First-principles data

r²SCAN+rVV10 gives the (10-11) surface of Na2Ba2Mg15 (space group R-3m) (another cut) a γ_surf of 0.73 J/m2. r²SCAN+rVV10 with HSE06 band edges gives antisite aluminum on the indium sublattice (Al_In) in chalcopyrite In0.5Al0.5As (space group I-42d) (in the growth regime where the defect forms most readily) a ΔHf (EF = E_VBM + Eg/2) of 0.08 eV.